| crystal | space group | theory | result |
|---|---|---|---|
| Ga6AsSb5 | Pmm2 | PBEsol | unit cell volume (Z = 1) 330.4 Å³ |
| PbCaHfSnO₆ | F4̄3m, no. 216 | PBEsol | unit cell volume (40 atoms) 537.8 Å³ |
| LaIr₂GeSi | I4mm, no. 107 | AM05 | unit cell volume 177.1 Å³; number of formula units Z 2 |
| Ho3Pt3In3H | P-6 | r2SCAN | unit cell volume (10 atoms) 194.0 Å³ |
| TiWInC | P63mc | PET-OMat-S (machine-learned potential) | unit cell volume (Z = 2) 118.1 Å³ |
| Mo₂NiCuAl₆ | Amm2, no. 38 | PBEsol | unit cell volume (Z = 2) 279.9 Å³ |
| ScYN₂ | P3̄m1, no. 164 | PBEsol | unit cell volume 152.7 Å³; number of atoms in the cell 12; volume per atom 12.72 Å³ |
| Bi₄Se₄I₃Cl | Cm, no. 8 | LDA | unit cell volume 762.6 Å³; number of atoms in the cell 24 |
| Nb₄S₃Te₅ | Pm, no. 6 | rev-vdW-DF2 | unit cell volume (12 atoms) 292.6 Å³ |
| Sc3In2N5 | Immm | PET-OMat-S (machine-learned potential) | unit cell volume (20 atoms) 242.8 Å³; volume per atom 12.14 Å³ |
| Zn₂InGa₃O₈ | R3̄m, no. 166 | r2SCAN | unit cell volume (hexagonal axes) 457.9 Å³; number of formula units Z 3; volume per atom 10.90 Å³ |
| BeCd₄SSe₄ | R3m, no. 160 | HSE06 | unit cell volume (hexagonal axes, 30 atoms) 775.3 Å³ |